Task: estimate the PBE+D2 result for elemental selenium (Se) (space group C2/m, no. 12).
Answer: unit cell volume 133.8 Å³ and number of atoms in the cell 6

Task: estimate the r2SCAN meta-GGA result for Nb3Zn3N (space group Fd-3m).
Answer: unit cell volume (Z = 16) 1569 Å³

Task: estimate the DFT (PBEsol) result for RbYCdAs2 (space group Cmc21, no. 36).
Answer: volume of the conventional unit cell 531.8 Å³ and number of atoms in the cell 20

Q: What does PET-OMAD-S+D3(BJ) (machine-learned potential) give for hafnium(II) chloride (HfCl2) (space group Fmm2, no. 42)?
A: The volume of the unit cell is 236.0 Å³ and the number of atoms in the cell is 12.

Task: estimate the DFT (PBEsol) result for Zr6AgZn (space group Pm-3, no. 200).
Answer: volume of the conventional unit cell 160.9 Å³ and number of atoms in the cell 8

Q: What does DFT-LDA give for Cd2SnPbSb4 (space group I-4, no. 82)?
A: The unit cell volume is 546.8 Å³ and the number of formula units Z is 2.

Q: What does r2SCAN meta-GGA give for BaY2PdO5 (space group P4/mbm, no. 127)?
A: The unit cell volume (18 atoms) is 249.5 Å³ and the volume per atom is 13.86 Å³.

Task: estimate the r2SCAN meta-GGA result for ZnMo8O10 (space group I41md, no. 109).
Answer: volume of the conventional unit cell 862.6 Å³, number of formula units Z 4 and volume per atom 11.35 Å³

Task: estimate the PET-OMat-S (machine-learned potential) result for HfBC (space group P63/mmc, no. 194).
Answer: unit cell volume (6 atoms) 56.69 Å³

Task: estimate the DFT (PBEsol) result for TiSi2C3 (space group P3m1).
Answer: volume of the conventional unit cell 133.8 Å³ and number of formula units Z 2

Q: What does PET-MAD-S 1.6 (machine-learned potential) give for Sc4AlInN6 (space group Pmmn, no. 59)?
A: The cell volume V is 266.0 Å³ and the number of atoms in the cell is 24.

Task: estimate the r2SCAN meta-GGA result for Fe2Mo3N6 (space group P63/mcm, no. 193).
Answer: conventional cell volume (Z = 2) 224.6 Å³

Q: What does r2SCAN meta-GGA give for Cs2SnBr3F3 (space group P213, no. 198)?
A: The unit cell volume (Z = 4) is 1125 Å³.

Q: What does AM05 give for gold (Au)?
A: The unit-cell volume is 67.71 Å³ and the number of atoms in the cell is 4.

Q: What does r²SCAN+rVV10 give for FeGeO3Br (space group R-3, no. 148)?
A: The unit cell volume (hexagonal axes) is 683.3 Å³, the number of atoms in the cell is 36 and the volume per atom is 18.98 Å³.

Q: What does r²SCAN+rVV10 give for BiAsTe3 (space group P21/m, no. 11)?
A: The conventional cell volume is 328.4 Å³, the number of formula units Z is 2 and the volume per atom is 32.84 Å³.

Q: What does PBE+D3 give for BiSb7Te12 (space group R3m)?
A: The unit cell volume (hexagonal axes) is 1983 Å³ and the number of atoms in the cell is 60.

Task: estimate the MACE-MPA-0 (machine-learned potential) result for LiNbO3 (space group C2/c).
Answer: cell volume (Z = 8) 504.2 Å³

Q: What does r²SCAN+rVV10 give for C14H4N2O8Pb2 (space group C2/c, no. 15)?
A: The cell volume V is 1405 Å³, the number of atoms in the cell is 120 and the volume per atom is 11.71 Å³.

Q: What does r2SCAN meta-GGA give for La4Co2Sn (space group Cc)?
A: The unit cell volume is 760.2 Å³ and the number of atoms in the cell is 28.

Q: What does HSEsol give for copper indium ditelluride (CuInTe2) (space group I-42d, no. 122)?
A: The cell volume (16 atoms) is 471.0 Å³.

Q: What does Stillinger-Weber (force field) give for Hg4ZnSe5 (space group R3m, no. 160)?
A: The cell volume V (hexagonal axes) is 807.7 Å³ and the number of formula units Z is 3.

Q: What does r2SCAN meta-GGA give for CmP3O9·3H2O (space group P-6, no. 174)?
A: The cell volume V (22 atoms) is 233.0 Å³.

Q: What does HSE06+D3 give for HfTiS4 (space group C2/m, no. 12)?
A: The conventional cell volume is 252.4 Å³ and the number of formula units Z is 2.

Q: What does r2SCAN meta-GGA give for Ca3Rh2Be2Si4 (space group Immm, no. 71)?
A: The conventional cell volume is 389.2 Å³, the number of formula units Z is 2 and the volume per atom is 17.69 Å³.

Q: What does DFT (PBEsol) give for discandium trisulfide (Sc2S3) (space group P21/m, no. 11)?
A: The conventional cell volume (Z = 2) is 210.0 Å³.

Task: estimate the r2SCAN meta-GGA result for CsRbPbSi (space group I41/a, no. 88).
Answer: conventional cell volume 2634 Å³ and number of formula units Z 16

Q: What does vdW-DF-cx give for MgAg2SiSe4 (space group I-42m, no. 121)?
A: The cell volume V is 408.5 Å³ and the number of formula units Z is 2.

Task: estimate the PBEsol+D3 result for SrMg2AsSb (space group P3m1, no. 156).
Answer: unit cell volume 131.9 Å³ and number of formula units Z 1

Task: estimate the optB86b-vdW result for TlGeCl2F (space group P21/m, no. 11).
Answer: volume of the unit cell (Z = 2) 279.1 Å³ and volume per atom 27.91 Å³

Q: What does PET-OMat-S+D3(BJ) (machine-learned potential) give for aluminium nitride (AlN) (space group P42/mnm, no. 136)?
A: The volume of the conventional unit cell is 86.71 Å³ and the number of formula units Z is 4.

Task: estimate the rMS-RPBEl result for AgAlSeS (space group I212121, no. 24).
Answer: cell volume V (Z = 4) 373.3 Å³ and volume per atom 23.33 Å³